[r²SCAN+U] Mn3SnO8 (space group P63mc): upper limit of the energy barrier to polarisation reversal = 388 meV per atom, polar double-well depth (upper bound) = 212 meV per atom, total-energy difference E(nonpolar reference) − E(polar) = 212 meV per atom
[r2SCAN] Cs2CdV2O6Cl2 (space group Cm, no. 8): upper limit of the energy barrier to polarisation reversal = 402 meV per atom, upper limit of the intrinsic coercive field = 105 MV/cm, total-energy difference E(nonpolar reference) − E(polar) = 402 meV per atom
[r²SCAN+U] Cs2MnV2O6Br2 (space group Cmm2, no. 35): upper limit of the energy barrier to polarisation reversal = 195 meV per atom, polar double-well depth (upper bound) = 36.2 meV per atom, total-energy difference E(nonpolar reference) − E(polar) = 36.2 meV per atom
[r²SCAN+U] Eu3FeO6 (space group Cmc2_1, no. 36): upper limit of the energy barrier to polarisation reversal = 187 meV per atom